With r2SCAN+rVV10, we obtain for rhombohedral Bi₃LiTe₂ in R-3m, rhombohedral a magnetic moment per atom of 0.00 Bohr magnetons per atom.
Calculations on tetragonal Na₂BF₅ in I4₁/amd, tetragonal with r2SCAN shifted to the HSE06 gap yield an ordinary-ray index of refraction at a wavelength of 589 nm of 1.30 and a real part of the refractive index for E ∥ c at 589 nm of 1.29.
With PET-OMat-S (machine-learned potential), we obtain for MgHfZnGa in Pmmm (on the lattice of MgTiZnGa) a minimum optical phonon frequency ω_min at the Γ point (imaginary modes negative) of 131.4 cm^-1.
With r2SCAN+rVV10, we obtain for tetragonal Bi₃In₄Sb in P4mm, tetragonal a shear modulus of 17 GPa and an E-modulus of 44 GPa.
Calculations on an In monovacancy (V_In) in monoclinic InSbO₄ (indium antimonate) in P2₁/c, monoclinic (under the most favorable growth conditions for the defect) with r2SCAN with HSE06 band edges yield a midgap formation energy of 6.64 eV.
With DFT-PBEsol, we obtain for tetragonal Pt₅TiP in P4/mmm, tetragonal (in the ScPt₅P lattice) an electrical resistivity at 300 K of 69.6 μΩ cm.
With r2SCAN+rVV10, we obtain for LaPuO2I2 in P4mm a magnitude of the spin contribution to the plutonium magnetic moment in the presence of SOC of 4.18 Bohr magnetons.
Calculations on Ru substituting for Os (Ru_Os) in α-osmium tetraphosphide (1-in-6 replacement) with PBEsol+DMFT yield a maximum PM-phase persistent d-shell moment of 0.000 Bohr magnetons and a largest instantaneous d-electron local moment of 1.310 Bohr magnetons.
Calculations on cubic AlWMn₂ in Fm-3m, cubic with DFT (r2SCAN) yield a ⟨q_Bader⟩(Mn) of -0.08 e, a ⟨q_Bader⟩(W) of -0.66 e and a ⟨q_Bader⟩(Al) of 0.81 e.
Calculations on monoclinic Ag₆Pd₅ in C2/m, monoclinic with DFT (r2SCAN) yield an interband ε2 at 3 eV of 9.5 and an interband ε2 at 5 eV of 4.4.
With r2SCAN+U and HSE06, we obtain for triclinic VAlO₃ in P-1, triclinic a frequency of the highest polar LO mode of 824 cm^-1.
With DFT (r2SCAN), we obtain for orthorhombic Pt₂Fe in Immm, orthorhombic a calculated fundamental gap including spin–orbit effects of 0.00 eV.